r2SCAN+U run on AgCoF6Ra (space group F-43m) finished: magnetic moment = 0.00 μB per formula unit
DFT-r2SCAN run on HfCrP (space group P-62m) finished: magnetic moment = 2.14 μB per formula unit
r2SCAN+U run on Ba2HfMoO6 (space group I4/mmm) finished: magnetic moment = 0.00 μB per formula unit
DFT-PBE run on AsLiTb (space group P4/nmm) (remark: 4f moments left out) finished: magnetic moment = 0.00 μB per formula unit